crystal; symmetry; case; method; result; expt.
Mn2La2O3Se2; I4/mmm; -; r²SCAN+rVV10; "largest altermagnetic band splitting 1.12 eV; avg. altermagnetic splitting ΔE_avg 0.484 eV; energy of the lowest non-altermagnetic order relative to the lowest altermagnetic order -0.1 meV per magnetic atom"; -
VPO4; I-4; -; GGA-PBE; enthalpy of formation -2.16 eV/atom; -
rock-salt CaS; Fm-3m; +2.4% biaxial strain in the (001) plane, other dimensions held; GGA-PBEsol; "E_strain 11.83 meV atom⁻¹; mean biaxial stress (tension positive) 3.323 GPa"; -
Ni8ThSi5; I4/mcm; -; r²SCAN; "density 8.10 g/cm^3; E_coh 5.39 eV/atom; DOS at the Fermi level 0.572 per eV per atom"; -
Ti3Fe2NiGe3; Amm2; -; r²SCAN; net spin moment 0.00 μB/atom; -
Mo2O5; Cmmm; -; r²SCAN; net spin moment 0.00 μB/atom; -
SnTlS; P-3m1; -; r²SCAN with spin-orbit coupling; signed inversion gap at the r2SCAN level (positive if normal, negative if inverted) -0.04 eV; -
Tl2Al4Te9; P-1; -; r²SCAN+rVV10; enthalpy of formation -0.47 eV/atom; -
SrThSc2Si2; I4mm; -; GGA-PBEsol; calculated band-gap energy 0.00 eV; -
rock-salt RbCl; Fm-3m; -; r²SCAN+rVV10; enthalpy of formation -2.28 eV/atom; formation enthalpy -430.5 kJ/mol (298 K)
In2Mg3; R-3m; -; GGA-PBEsol; "density of electronic states g(E) within roughly 0.2 eV on either side of the Fermi level 0.471 states/eV per atom; elastic stiffness constant C11 55.29 GPa; elastic stiffness constant C12 35.69 GPa; elastic stiffness constant C13 28.28 GPa; elastic stiffness constant C33 72.06 GPa; elastic stiffness constant C44 5.21 GPa"; -
SnNb2; Pnma; -; r²SCAN; "density 8.82 g/cm^3; energy relative to competing phases 21 meV atom⁻¹; E_coh 5.53 eV/atom; DOS at the Fermi level 0.47 per eV per atom"; -